First-principles data

TaPt4Se8Te2 (space group P3m1); r2SCAN+D3(BJ) (remark: without LO-TO splitting); ω_max(Γ) 233 1/cm
Ti6Sn2O (space group I4/mmm), (110) surface; r2SCAN meta-GGA; workfunction 3.52 eV